DFT results

Formula  Symmetry  Method  Result
In₄Ba₃O₉  R3  MACE-MPA-0+D3(BJ) (machine-learned potential)  volume of the conventional unit cell (hexagonal axes) 756.3 Å³; number of atoms in the cell 48
Ga₂NP  P3m1  r²SCAN  volume of the conventional unit cell 124.5 Å³; number of formula units Z 2
Zn₃Pt₃Sb₂  Pmm2  PBEsol  volume of the conventional unit cell 135.5 Å³; number of atoms in the cell 8
Nb₂Ag₂O₃Se₃  R3  SevenNet-l3i5 (machine-learned potential)  volume of the conventional unit cell (hexagonal axes, 30 atoms) 571.3 Å³; volume per atom 19.04 Å³
pyrite-type MgTe₂  -  r2SCAN+rVV10  volume of the conventional unit cell 349.6 Å³; number of formula units Z 4; volume per atom 29.13 Å³
gamma-Mo₄YbK₅O₁₆  -  r²SCAN  volume of the conventional unit cell 1724 Å³; number of atoms in the cell 104; volume per atom 16.58 Å³
rock-salt EuS  Fm-3m  HSE06+D3  volume of the conventional unit cell (Z = 4) 201.1 Å³
Nd3AlS6  Cmc21  HSEsol  volume of the conventional unit cell 965.6 Å³; number of atoms in the cell 40